Simulation summary

KSiAs (space group P63mc)
functional: r2SCAN+rVV10
unit cell volume (6 atoms): 154.2 Å³
volume per atom: 25.70 Å³

hafnium niobium tin sulfide HfNbSn2S8 (space group Pm)
functional: rVV10
unit cell volume (12 atoms): 272.4 Å³

barium strontium indium nitride Ba2Sr2In2N (space group I41/amd)
functional: r2SCAN+rVV10
unit cell volume: 882.0 Å³
number of atoms in the cell: 28

Zr-Zn-Bi compound Zr6ZnBi2 (space group P-62m)
functional: r²SCAN
unit cell volume: 204.8 Å³
number of formula units Z: 1
volume per atom: 22.75 Å³

Mg-Ta-Pd-Pt compound Mg4Ta2Pd3Pt3 (space group P4/mmm)
functional: r²SCAN
unit cell volume: 188.9 Å³
number of formula units Z: 1

In4PAs2Sb (space group I-4)
functional: r²SCAN
unit cell volume: 469.1 Å³
number of formula units Z: 2

iron scandium ruthenium telluride FeSc2RuTe6 (space group Pm)
functional: r2SCAN+rVV10
unit cell volume (Z = 8): 2018 Å³

InGaAsSb (space group Pmn21)
functional: PBEsol
unit cell volume (8 atoms): 225.6 Å³
volume per atom: 28.20 Å³

CuGe2P3 (space group Cc)
functional: PBEsol
unit cell volume: 455.1 Å³
number of formula units Z: 4
volume per atom: 18.96 Å³

La-Pb-Sn compound La2PbSn5 (space group Pmmm)
functional: PBEsol
unit cell volume: 215.4 Å³
number of formula units Z: 1

spinel MnFe2O4 (space group Fd-3m)
functional: revPBE+D3
remark: D3 may have made this false
unit cell volume: 597.0 Å³
number of atoms in the cell: 56

Lu2SbSe (space group R-3m)
functional: r2SCAN+rVV10
unit cell volume (hexagonal axes): 295.8 Å³
number of formula units Z: 3
volume per atom: 24.65 Å³

TaSi5C6 (space group P3m1)
functional: PET-OMat-S (machine-learned potential)
unit cell volume: 133.4 Å³
number of formula units Z: 1

cerium platinum silicide CePtSi (space group I41md)
functional: rVV10+SOC
unit cell volume: 256.6 Å³
number of atoms in the cell: 12

cadmium zirconium oxide CdZrO3 (space group R3c)
functional: PBE
unit cell volume (hexagonal axes): 400.4 Å³
number of atoms in the cell: 30

CaPt(CN)2 (space group Amm2)
functional: r²SCAN
unit cell volume (12 atoms): 215.6 Å³